r²SCAN+D3(BJ) run on ScSbS3 (P21/m) finished: volume of the conventional unit cell = 231.2 Å³, number of formula units Z = 2
SevenNet-l3i5 (machine-learned potential) run on wolframite-type nickel(II) tungstate (remark: not the ground state) finished: volume of the conventional unit cell (Z = 2) = 134.9 Å³